Calculations on Lu2Cu2O5 (space group Pna21) with r²SCAN yield a largest sphere-integrated spin magnetisation of 0.64 μB, a splitting between spin-up and spin-down bands averaged over the top 1 eV of filled states of 0.004 eV, a mean spin splitting ⟨ΔE_s⟩ of the empty bands (lowest 1 eV) of 0.00 eV and an energy change from the most favourable altermagnetic order to the most favourable competing order of 0.5 meV per magnetic atom.